Simulation summary

We ran r²SCAN, Reuss's bound at 300 K on Fe3Co (P4/mmm) and found that its Reuss bulk modulus KR at 300 K (r2SCAN) is 184.1 GPa.